DFT results

DFT-r2SCAN run on Zr2Se3 [Cc] (remark: metallic, and in good metals electrons carry most of the heat) finished: K/G = 1.59, longitudinal acoustic velocity = 4.62 km s⁻¹, shear-wave speed cs = 2.70 km s⁻¹, average speed of sound = 2.99 km s⁻¹, Debye temperature TD = 312 K, glass limit of κ_lat = 0.68 W/m·K
r2SCAN+U run on SmMn7O12 [Im-3] finished: density ρ = 5.84 g/cm³